DFT results

formula; space group; functional; fraction of electron scattering due to polar phonons in the pure crystal at 600 K [%]; n-type power factor anisotropy at 600 K (AMSET, best-axis peak over worst-axis value at the same doping); maximum n-type power factor along the best axis at 600 K (AMSET) [μW/(cm K²)]; electrical conductivity at an electron concentration of 10¹⁹ cm⁻³ and 600 K (AMSET) [S/cm]; AMSET-calculated mobility at 600 K for an electron concentration of 10¹⁹ cm⁻³ [cm² V⁻¹ s⁻¹]
Zn₃SeS₂; Fdd2, orthorhombic; AMSET without the carriers' screening of phonons (r²SCAN's bands fitted to HSE06's, with spin-orbit coupling); 96; 1.0; 4.0; 117; 73